Calculated properties

LuAgSe₂ (space group R3̄m) by r2SCAN => volume of the unit cell (hexagonal axes, Z = 3) 347.9 Å³
Zr (space group Fm-3m) by LAK => volume of the unit cell 99.43 Å³, number of atoms in the cell 4, volume per atom 24.86 Å³